AlGaMnO₄ (Cmcm), for T = 600 K | r²SCAN+U | phonon frequency below which 50% of the heat is carried for a grain size of 100 nm: 102 cm^-1 | phonon frequency below which 90% of the heat is carried for a grain size of 100 nm: 266 cm^-1
ordered CdTe₀.₇₅S₀.₂₅ (Pmm2), for T = 300 K | r²SCAN+rVV10 | phonon frequency below which 50% of the heat is carried for a grain size of 100 nm: 30 cm^-1 | phonon frequency below which 90% of the heat is carried for a grain size of 100 nm: 84 cm^-1
CsTmZnSe3 (Cmcm), at 600 K | r²SCAN+rVV10 | phonon frequency below which 50% of the heat is carried for a grain size of 100 nm: 44 cm^-1 | phonon frequency below which 90% of the heat is carried for a grain size of 100 nm: 133 cm^-1
MnO₆Sm₂Ti (P2₁/c), for T = 600 K | r²SCAN+U | phonon frequency below which 50% of the heat is carried for a grain size of 100 nm: 61 cm^-1 | phonon frequency below which 90% of the heat is carried for a grain size of 100 nm: 239 cm^-1
gamma-cobalt metavanadate (P1̄), for T = 600 K | r²SCAN+U | phonon frequency below which 50% of the heat is carried for a grain size of 100 nm: 78 cm^-1 | phonon frequency below which 90% of the heat is carried for a grain size of 100 nm: 326 cm^-1
InAl3Te4 (P63mc), at 300 K | r²SCAN+rVV10 | phonon frequency below which 50% of the heat is carried for a grain size of 100 nm: 61 cm^-1 | phonon frequency below which 90% of the heat is carried for a grain size of 100 nm: 92 cm^-1
hcp Al (P63/mmc), at 300 K | DFT-r2SCAN | phonon frequency below which 50% of the heat is carried for a grain size of 100 nm: 184 cm^-1 | phonon frequency below which 90% of the heat is carried for a grain size of 100 nm: 256 cm^-1
Mg₂O₆TeZn (R3), for T = 300 K | DFT-r2SCAN | phonon frequency below which 50% of the heat is carried for a grain size of 100 nm: 81 cm^-1 | phonon frequency below which 90% of the heat is carried for a grain size of 100 nm: 186 cm^-1